{"formula": "PuPbK2Te4", "sg": "P2/m, No. 10", "xc": "r2SCAN+rVV10", "energy above the convex hull [meV atom⁻¹]": 24, "cohesive energy per atom [eV atom⁻¹]": 3.41, "density [g cm⁻³]": 5.87, "formation energy E_f calculated with spin–orbit coupling (SOC) [eV atom⁻¹]": -1.057}
{"formula": "ordered LiGe0.5Si0.5S2", "sg": "Pmn21, No. 31", "xc": "r²SCAN", "energy above the convex hull [meV atom⁻¹]": 33, "cohesive energy per atom [eV atom⁻¹]": 3.89, "density [g cm⁻³]": 2.47}
{"formula": "C15H14BrNO2", "sg": "P-1, No. 2", "xc": "r2SCAN+rVV10", "energy above the convex hull [meV atom⁻¹]": 224, "cohesive energy per atom [eV atom⁻¹]": 5.00, "density [g cm⁻³]": 1.69}
{"formula": "CoTmCsS3", "sg": "Cmcm, No. 63", "xc": "r2SCAN+rVV10", "remark": "4f levels left out", "energy above the convex hull [meV atom⁻¹]": 0.0, "density [g cm⁻³]": 4.94, "net magnetisation without the 4f contribution [μB per formula unit]": 0.00}
{"formula": "K4NpPu3O8", "sg": "R-3m", "xc": "r²SCAN", "energy above the convex hull [meV atom⁻¹]": 25, "cohesive energy per atom [eV atom⁻¹]": 5.23, "density [g cm⁻³]": 7.49}
{"formula": "C9H5FN2O3", "sg": "P21/c, No. 14", "xc": "r2SCAN+rVV10", "energy above the convex hull [meV atom⁻¹]": 523, "cohesive energy per atom [eV atom⁻¹]": 5.12, "density [g cm⁻³]": 1.71}
{"formula": "YbO2", "sg": "C2/m, No. 12", "xc": "r²SCAN", "energy above the convex hull [meV atom⁻¹]": 21, "cohesive energy per atom [eV atom⁻¹]": 5.44, "density [g cm⁻³]": 9.30, "formation energy E_f calculated with spin–orbit coupling (SOC) [eV atom⁻¹]": -2.912}
{"formula": "AlS", "sg": "Pnnm, No. 58", "xc": "r²SCAN", "energy above the convex hull [meV atom⁻¹]": 63, "cohesive energy per atom [eV atom⁻¹]": 4.25, "density [g cm⁻³]": 2.11}